Computed values

## Sr$_2$GaBiAs (P2$_1$/m, no. 11)
r²SCAN+rVV10 results
interband imaginary permittivity ε″ at 0.5 eV: 7.2
interband imaginary permittivity ε″ at 0.75 eV: 3.4
interband imaginary permittivity ε″ at 1 eV: 4.6
interband imaginary permittivity ε″ at 1.25 eV: 6.0
interband imaginary permittivity ε″ at 1.5 eV: 9.8
interband imaginary permittivity ε″ at 2 eV: 6.2